Simulation summary

Within PET-MAD-S 1.6 (machine-learned potential), Sr3SSe2 (space group P-3m1) (+0.5% uniaxial strain along [1-100]) is found to have an atomic volume of 29.8 Å^3/atom.
Hf2WIn (space group P4/mmm, no. 123) was studied in r2SCAN, where its atomic volume equals 20.0 Å^3/atom.